Computed values

According to PET-OMat-S (machine-learned potential), the (11-20) surface of K6AsBi (P-6m2) (14.9 Å thick film) has a surface energy γ of 0.2 J m-2.
According to DFT (r2SCAN), the (211) surface of Hf7Sn8SiO32 (Fmmm) has a surface energy γ of 1.6 J m-2.
At the DFT (r2SCAN) level, the (10-11) surface of LiHg3 (P63/mmc) (ending in 2 Hg over LiHg) shows a surface energy γ of 0.5 J m-2.
At the r2SCAN+rVV10 level, the (110) surface of Rb2NaNiF6 (Fm-3m) (5.9 Å film) (remark: doubtful: it includes the strain energy of another functional's geometry) shows a surface energy γ of 0.4 J m-2.
According to r2SCAN+rVV10, the (112) surface of InSn2Cl5 (I4/mcm) has a surface energy γ of 0.2 J m-2.
According to DFT (r2SCAN), the (10-1) surface of V2Mn3C3 (C2/m) has a surface energy γ of 1.5 J m-2.
At the DFT (r2SCAN) level, the (100) surface of ullmannite NiSbS (terminated by SbS over Ni) shows a surface energy γ of 0.5 J m-2.
At the hybrid DFT (HSE06) level, the (100) surface of CdSe (P42/mnm) (11.1 Å thick film) shows a surface energy γ of 0.2 J m-2.
According to DFT (r2SCAN), the (100) surface of Ho5Mg24 (I-43m) (terminated by 2 Mg over 2 Ho) has a surface energy γ of 1.0 J m-2.
According to DFT (r2SCAN), the (010) surface of MnTi2O6 (Pnnm) has a surface energy γ of 1.1 J m-2.
At the DFT (PBEsol) level, the (001) surface of RuSnSe (P21/c) (8.8 Å film) shows a surface energy γ of 0.9 J m-2.
According to r2SCAN+rVV10, the (110) surface of MgTe (F-43m) has a surface energy γ of 0.5 J m-2.
According to DFT (r2SCAN), the (001) surface of Nb5Cu (Cmmm) has a surface energy γ of 2.0 J m-2.
At the r2SCAN+U level, the (100) surface of Sr2Mn2SnO8 (C2/m) (terminated by Sr over 4 O) shows a surface energy γ of 1.0 J m-2.
According to DFT (r2SCAN), the (010) surface of Sc4Bi3Te (Cmmm) has a surface energy γ of 0.5 J m-2.
According to r2SCAN+rVV10, the (111) surface of YC (C2/m) has a surface energy γ of 1.1 J m-2.